First-principles data

At the DFT-r2SCAN level, VAu4 (I4/m, no. 87) shows a mean V on-site force constant of 96 N/m and a mean Au on-site force constant of 110 N/m.
At the r²SCAN+rVV10 level, V2O5 (vanadium pentoxide) (Pnma, no. 62) shows a mean V on-site force constant of 759 N/m and a mean O on-site force constant of 276 N/m.
According to r²SCAN+U, MnSn(PO4)2 (P21/m, no. 11) has a mean Mn on-site force constant of 153 N/m, a mean Sn on-site force constant of 416 N/m, a mean P on-site force constant of 999 N/m and a mean O on-site force constant of 347 N/m.
At the DFT-r2SCAN level, LaTaO4 (lanthanum tantalate) (P2/c, no. 13) shows a mean La on-site force constant of 203 N/m, a mean Ta on-site force constant of 572 N/m and a mean O on-site force constant of 209 N/m.
At the DFT-r2SCAN level, CaPdSeO6 (P312, no. 149) shows a mean Ca on-site force constant of 109 N/m, a mean Pd on-site force constant of 662 N/m, a mean Se on-site force constant of 614 N/m and a mean O on-site force constant of 251 N/m.
At the r²SCAN+U level, Ba4FeRuO8 (Cmmm, no. 65) shows a mean Ba on-site force constant of 113 N/m, a mean Fe on-site force constant of 187 N/m, a mean Ru on-site force constant of 513 N/m and a mean O on-site force constant of 137 N/m.
At the r²SCAN+rVV10 level, BaCaMnTe3 (Pnma) shows a mean Ba on-site force constant of 61 N/m, a mean Ca on-site force constant of 34 N/m, a mean Mn on-site force constant of 99 N/m and a mean Te on-site force constant of 76 N/m.
According to r²SCAN+U, MnP2O6 (C2/c) has a mean Mn on-site force constant of 144 N/m, a mean P on-site force constant of 1033 N/m and a mean O on-site force constant of 388 N/m.
According to r²SCAN+U, CdMn2O4 (cadmium manganite) (I41/amd, no. 141) has a mean Cd on-site force constant of 161 N/m, a mean Mn on-site force constant of 310 N/m and a mean O on-site force constant of 200 N/m.
According to DFT-r2SCAN, MgIn2N2 (R-3m, no. 166) has a mean Mg on-site force constant of 95 N/m, a mean In on-site force constant of 193 N/m and a mean N on-site force constant of 170 N/m.
According to DFT-r2SCAN, La2MnZnAs2O2 (P-4m2, no. 115) has a mean La on-site force constant of 173 N/m, a mean Mn on-site force constant of 104 N/m, a mean Zn on-site force constant of 80 N/m, a mean As on-site force constant of 114 N/m and a mean O on-site force constant of 133 N/m.
At the DFT-r2SCAN level, perovskite-type cadmium metagermanate shows a mean Cd on-site force constant of 163 N/m, a mean Ge on-site force constant of 346 N/m and a mean O on-site force constant of 209 N/m.
According to DFT-r2SCAN, palmierite-type strontium phosphate has a mean Sr on-site force constant of 108 N/m, a mean P on-site force constant of 1014 N/m and a mean O on-site force constant of 317 N/m.
According to r²SCAN+U, NiMoF6 (R-3) has a mean Ni on-site force constant of 223 N/m, a mean Mo on-site force constant of 579 N/m and a mean F on-site force constant of 131 N/m.
According to r²SCAN+rVV10, Mo2TeSe3 (P-6m2, no. 187) has a mean Mo on-site force constant of 322 N/m, a mean Te on-site force constant of 181 N/m and a mean Se on-site force constant of 180 N/m.
According to DFT-r2SCAN, Ti3Si (P42/n, no. 86) has a mean Ti on-site force constant of 132 N/m and a mean Si on-site force constant of 187 N/m.
At the DFT-r2SCAN level, LuCoGa5 (P4/mmm, no. 123) shows a mean Lu on-site force constant of 161 N/m, a mean Co on-site force constant of 167 N/m and a mean Ga on-site force constant of 107 N/m.
According to r²SCAN+rVV10, AgMg2AlTe4 (I-42m, no. 121) has a mean Ag on-site force constant of 46 N/m, a mean Mg on-site force constant of 82 N/m, a mean Al on-site force constant of 137 N/m and a mean Te on-site force constant of 108 N/m.
According to DFT-r2SCAN, Sr2ZnRhO6 (P21/c, no. 14) has a mean Sr on-site force constant of 98 N/m, a mean Zn on-site force constant of 129 N/m, a mean Rh on-site force constant of 557 N/m and a mean O on-site force constant of 156 N/m.
At the DFT-r2SCAN level, SrAgF5 (C2/c, no. 15) shows a mean Ag on-site force constant of 384 N/m, a mean Sr on-site force constant of 116 N/m and a mean F on-site force constant of 90 N/m.
At the r²SCAN+rVV10 level, SO2 (Aea2) shows a mean S on-site force constant of 715 N/m and a mean O on-site force constant of 359 N/m.
At the r²SCAN+rVV10 level, C4H6MnN6O3 (P21/c, no. 14) shows a mean Mn on-site force constant of 126 N/m, a mean C on-site force constant of 938 N/m, a mean O on-site force constant of 562 N/m, a mean N on-site force constant of 620 N/m and a mean H on-site force constant of 267 N/m.
At the r²SCAN+U level, scheelite-type ErCrO4 shows a mean Er on-site force constant of 200 N/m, a mean Cr on-site force constant of 656 N/m and a mean O on-site force constant of 234 N/m.
According to DFT-r2SCAN, ε-tantalum nitride (P-62m, no. 189) has a mean Ta on-site force constant of 429 N/m and a mean N on-site force constant of 318 N/m.
According to DFT-r2SCAN, YAuAl (Pnma, no. 62) has a mean Y on-site force constant of 97 N/m, a mean Au on-site force constant of 99 N/m and a mean Al on-site force constant of 104 N/m.
At the r²SCAN+rVV10 level, YO(NO3) (yttrium oxynitrate) (Pcca, no. 54) shows a mean Y on-site force constant of 240 N/m, a mean N on-site force constant of 934 N/m and a mean O on-site force constant of 338 N/m.
At the DFT-r2SCAN level, sternbergite (AgFe2S3) (Cmce, no. 64) shows a mean Ag on-site force constant of 47 N/m, a mean Fe on-site force constant of 170 N/m and a mean S on-site force constant of 139 N/m.
At the DFT-r2SCAN level, NiCu3 (Cmmm, no. 65) shows a mean Ni on-site force constant of 139 N/m and a mean Cu on-site force constant of 136 N/m.
At the DFT-r2SCAN level, NiAs-type nickel(II) telluride shows a mean Ni on-site force constant of 64 N/m and a mean Te on-site force constant of 107 N/m.
According to DFT-r2SCAN, MgSe2O5 (magnesium diselenite) (Pbcn, no. 60) has a mean Mg on-site force constant of 142 N/m, a mean Se on-site force constant of 525 N/m and a mean O on-site force constant of 234 N/m.
According to r²SCAN+rVV10, KSbCl6 (C2/c, no. 15) has a mean K on-site force constant of 27 N/m, a mean Sb on-site force constant of 330 N/m and a mean Cl on-site force constant of 84 N/m.
According to r²SCAN+rVV10, HgZnTe2 (R3m, no. 160) has a mean Hg on-site force constant of 74 N/m, a mean Zn on-site force constant of 75 N/m and a mean Te on-site force constant of 112 N/m.